Simulation summary

At the DFT (r2SCAN) level, substitutional Bi neighboring substitutional In in diamond-cubic germanium shows a pair binding energy (Bi(Ge)^+1 + In(Ge)^-1 -> (Bi(Ge)-In(Ge))^0, isolated defects minus complex) of 0.39 eV.
According to hybrid DFT (HSE06), substitutional B neighboring interstitial F in diamond cubic silicon has a pair binding energy (Fermi energy at the valence band edge, isolated defects minus complex) of 0.64 eV, a pair binding energy (Fermi energy at mid-gap, isolated defects minus complex) of 0.64 eV, a pair binding energy (Fermi energy at the conduction band edge, isolated defects minus complex) of -0.04 eV and a pair binding energy (neutral defects, isolated defects minus complex) of 1.78 eV.